DFT results

Crystal; Symmetry; Case; Functional; Photon energy ħω_max at the maximum of the defect emission band [eV]; Classical carrier capture barrier ΔE_b [eV]
monoclinic WZn2O4; No. 15; iridium substitutional on tungsten (IrW); r2SCAN, against HSE06's band edges; 0.10; 0.00